Calculated properties

Ta₃Mn₂ in R-3m by OFR2 => unit cell volume (hexagonal axes) 222.8 Å³, number of atoms in the cell 15
Ga₂Al₂B₃As₇ in R3m by PBEsol => cell volume (hexagonal axes) 786.7 Å³, number of formula units Z 3, volume per atom 18.73 Å³
Ga₄N₂PAs in I-42m by WC => unit cell volume (16 atoms) 259.7 Å³, volume per atom 16.23 Å³
PbV₂O₆ (lead metavanadate) in P-31m by MACE-MPA-0 (machine-learned potential) => unit cell volume (9 atoms) 120.0 Å³
Y2C electride in R-3m by optB88-vdW => conventional cell volume (hexagonal axes, 9 atoms) 204.1 Å³, volume per atom 22.68 Å³
Al3Fe in Pm-3m by PBE+SOC (remark: doubtful) => volume of the unit cell (4 atoms) 54.70 Å³, volume per atom 13.67 Å³
Ba₃SiSe₅ in I4/mcm by MACE-MPA-0 (machine-learned potential) => volume of the conventional unit cell (36 atoms) 1115 Å³
NiAu₂As₂ in P2/m by r²SCAN+rVV10 => conventional cell volume 1255 Å³, number of atoms in the cell 75
W3MoSi8 in C2/m by optB88-vdW => cell volume 331.3 Å³, number of formula units Z 2
BAl₃PSb₃ in R3m by OFR2 => cell volume V (hexagonal axes) 596.4 Å³, number of atoms in the cell 24
SiO₂ (silica) in Cmce by MACE-MPA-0 (machine-learned potential) => cell volume 848.6 Å³, number of formula units Z 16
AuCu₃ in I4/mmm by EAM (force field) => cell volume (8 atoms) 104.3 Å³
Mo3Zn3N in Fd-3m by r2SCAN => volume of the unit cell 1426 Å³, number of formula units Z 16, volume per atom 12.73 Å³
GeHf₅N₈ in I-4 by PET-OMat-S (machine-learned potential) => cell volume (Z = 2) 412.8 Å³
Hf₂RuZn in P4/mmm by vdW-DF3-opt1 => conventional cell volume 67.76 Å³, number of formula units Z 1
Lu6Cr6Mn17 in Fm-3m by PBE => volume of the conventional unit cell 1687 Å³, number of formula units Z 4
FeNiP in Pnma by r2SCAN => unit cell volume (Z = 4) 133.3 Å³, volume per atom 11.11 Å³
Ra₂SiSe₂S₂ in P2₁/m by r²SCAN+rVV10 => unit cell volume (Z = 2) 422.0 Å³
Cu2CrS4 in P-42m by vdW-DF-C09 => cell volume V 132.6 Å³, number of atoms in the cell 7, volume per atom 18.94 Å³
Cr5Fe3 in Cmmm by PBEsol => unit cell volume 176.3 Å³, number of formula units Z 2, volume per atom 11.02 Å³
anatase-type SnO2 in I41/amd by MACE-MPA-0 (machine-learned potential) => cell volume V (Z = 4) 169.4 Å³, volume per atom 14.12 Å³
B1 beryllium oxide by AFQMC => volume of the unit cell 47.62 Å³, number of atoms in the cell 8, volume per atom 5.952 Å³
Pd₃Ag in I4/mmm by r²SCAN+D3(BJ) => unit cell volume 121.2 Å³, number of formula units Z 2
ordered SrPdSb₀.₇₅As₀.₂₅ in Imm2 by optB88-vdW => cell volume V (24 atoms) 650.1 Å³, volume per atom 27.09 Å³